r²SCAN run on CaNi4Al8 [I4/mmm] finished: reflectance (450 nm) = 55 %, reflectance (550 nm) = 46 %, reflectance (633 nm) = 46 %, reflectance (650 nm) = 47 %
a dielectric-dependent hybrid + SOC run on interface of SrSn₀.₂₅Ti₀.₇₅O₃ with Sr₀.₅Pb₀.₅Sn₀.₂₅Ti₀.₇₅O₃, (001) orientation, at the in-plane lattice constant of KTaO₃ (remark: this method failed a lab check: barrier for electrons) finished: electron barrier from the first layer into the second = -0.161 eV
r2SCAN+U run on CoPdPt₂O₆ [Cmmm], (0 2 1) slab, 2 O termination above O, from the bulk band edges finished: surface ionization energy = 6.05 eV
r2SCAN+rVV10 run on KPu2Br6 [P-31m] finished: net moment = 1.22 μB per atom
GGA-PBEsol run on InGaZnO₄ [R3m], -1% (0001) biaxial strain finished: lowest optical phonon at the zone centre (negative if imaginary) = 85.97 cm⁻¹, mean lattice thermal conductivity at 300 K = 23.64 W/(m K), lattice thermal conductivity across the c axis at 300 K = 26.65 W/(m K), lattice thermal conductivity along the c axis at 300 K = 17.63 W/(m K), mean lattice thermal conductivity at 300 K with a single isotope of each element = 24.23 W/(m K)
r²SCAN run on MnGe [P6₃/mmc] finished: resistivity times mean free path along worst axis = 16.1 ×10⁻¹⁶ Ω m², spin polarisation of current = 63 %
r²SCAN run on Ca₂Pt₃Si₅ [Ibam] finished: elastic constant (C44) = 75.3 GPa, elastic constant (C55) = 35.2 GPa, elastic constant (C66) = 67.3 GPa
HSE06 + SOC run on Y2Ag2Te3Se [Cm], holes finished: Seebeck coefficient at 600 K (doping 1e+18 per cm³) = 460 μV/K, Seebeck coefficient at 600 K (doping 1e+19 per cm³) = 268 μV/K, Seebeck coefficient at 600 K (doping 1e+20 per cm³) = 114 μV/K
r2SCAN + SOC run on CaSn₂F₆ [P1̄], p-type carriers finished: Seebeck coefficient at 900 K (doping 1e+18 per cm³) = 749 μV/K, Seebeck coefficient at 900 K (doping 1e+19 per cm³) = 551 μV/K, Seebeck coefficient at 900 K (doping 1e+20 per cm³) = 352 μV/K, Seebeck coefficient at 900 K (doping 1e+21 per cm³) = 151 μV/K
r2SCAN+U run on Ca₃MoN₃ [Cmcm] (remark: without LO-TO splitting) finished: top optical phonon = 772 cm⁻¹
r²SCAN run on MgCd₂Zn₃Se₆ [Cm], neutral O in an interstitial position, 36-atom supercell finished: largest shift of a host atom = 0.796 Å
r2SCANh run on CuInTeS [I212121] finished: net moment = 0.00 μB per atom
GGA-PBEsol run on Ba₂ZnCd₃O₆ [C2] (remark: doubtful) finished: mean electronic relative permittivity = 5.453, long-wavelength refractive index (mean over directions) = 2.335
r2SCAN+U run on Ba₂NiF₆ [P3̄m1] finished: electron density of states mass = 25 m_e, effective density of conduction states at 300 K = 3.2e+21 per cm³, distance to the next conduction band of its spin = 0.00 eV, hole mass = 21 m_e, hole density of states mass = 18 m_e, effective density of valence states at 300 K = 1.9e+21 per cm³
r²SCAN run on MgZnSeS [P3m1] finished: electron mass (in the ab plane) = 0.20 m_e, electron mass (along c) = 0.24 m_e
GGA-PBEsol run on CoSn [P6₃/mmc], (101̄0) slab, film thickness 13.3 Å finished: work function = 4.33 eV
HSE06 + SOC run on N₂O₄ [P1̄], conduction-band electrons finished: Seebeck coefficient at 900 K (doping 1e+18 per cm³) = -796 μV/K, Seebeck coefficient at 900 K (doping 1e+19 per cm³) = -598 μV/K, Seebeck coefficient at 900 K (doping 1e+20 per cm³) = -400 μV/K, Seebeck coefficient at 900 K (doping 1e+21 per cm³) = -205 μV/K
LDA run on Ca₂CrMoO₈ [I4̄m2] finished: mean electron mass = 1.52 electron masses
r2SCAN+rVV10 run on GeSeBr [C2/m] finished: energy of formation = -0.41 eV per atom
r2SCAN+rVV10 run on orthorhombic YGe(010) deposited on SiO₂(100) [P4₁2₁2] finished: shortest distance across = 2.09 Å
r2SCAN+rVV10 run on Tl2TcBr2Cl4 [I4/mmm] finished: theoretical band gap = 1.78 eV
r²SCAN run on La₈NiIn₃ [P6₃mc] finished: states at the Fermi level per eV per atom of its element (La 5d) = 0.80, states at the Fermi level per eV per atom of its element (La 4f) = 0.094, states at the Fermi level per eV per atom of its element (Ni 3d) = 0.47, states at the Fermi level per eV per atom of its element (In 5s) = 0.016, states at the Fermi level per eV per atom of its element (In 5p) = 0.25
r2SCAN+SOC run on ZrTa₂C [P6₃/mmc] finished: energy of formation = -0.41 eV per atom
r²SCAN run on HoCuPb [P6₃/mmc] finished: interband ε2 (0.5 eV) = 19, interband ε2 (0.75 eV) = 21, interband ε2 (1 eV) = 50, interband ε2 (1.25 eV) = 29, interband ε2 (1.5 eV) = 24, interband ε2 (2 eV) = 16
r2SCAN+rVV10 run on Tl₂CdBr₄ [Pbam] finished: electrons per atom (filled shells, Tl 6s) = 1.9, band centre from the valence band top (filled shells, Tl 6s) = -3.51 eV, electrons per atom (filled shells, Tl 6p) = 0.8, electrons per atom (filled shells, Cd 4d) = 10, band centre from the valence band top (filled shells, Cd 4d) = -7.45 eV, electrons per atom (filled shells, Br 4p) = 5.5
r²SCAN run on Mn2FeAl [P4mm] finished: field gradient Vzz (Fe) = 0.89 ×10²¹ V/m², field gradient's asymmetry (Fe) = 0.00, field gradient Vzz (Al) = -0.41 ×10²¹ V/m², field gradient's asymmetry (Al) = 0.00, quadrupole coupling size (Al) = 1.45 MHz, highest NQR line (Al) = 0.434 MHz
r²SCAN run on BiInO₄ [Cmmm] finished: field gradient Vzz (Bi) = 28.0 ×10²¹ V/m², field gradient's asymmetry (Bi) = 0.79, quadrupole coupling size (Bi) = 285 MHz, highest NQR line (Bi) = 45.1 MHz, field gradient Vzz (In) = -6.04 ×10²¹ V/m², field gradient's asymmetry (In) = 0.15
GGA-PBEsol run on Fr₂AgAsCl₆ [Fm3̄m], -2.4% (001) biaxial strain finished: static permittivity = 15.5
r²SCAN run on Cs₃RbRe₂O₈ [C2/m] finished: electrons per atom (filled shells, Cs 5p) = 5.9, band centre from the valence band top (filled shells, Cs 5p) = -9.56 eV, electrons per atom (filled shells, Rb 4p) = 5.9, band centre from the valence band top (filled shells, Rb 4p) = -11.81 eV, electrons per atom (filled shells, Re 5d) = 4.2, band centre from the valence band top (filled shells, Re 5d) = -6.72 eV
r²SCAN run on Zr2Mo [C2/m] finished: plasma frequency = 4.42 eV, rms Fermi velocity = 3.76 ×10⁵ m/s, resistivity times mean free path = 10.3 ×10⁻¹⁶ Ω m², lowest plasma frequency = 3.48 eV, highest plasma frequency = 4.85 eV, resistivity times mean free path along best axis = 8.56 ×10⁻¹⁶ Ω m²
r²SCAN run on RhIr₂Pt [P4mm] finished: interband ε2 (0.5 eV) = 234, interband ε2 (0.75 eV) = 135, interband ε2 (1 eV) = 74, interband ε2 (1.25 eV) = 51, interband ε2 (1.5 eV) = 42, interband ε2 (2 eV) = 32
HSE06 run on Cu₈SeO₃ [F4̄3m] finished: energy of formation = -0.31 eV per atom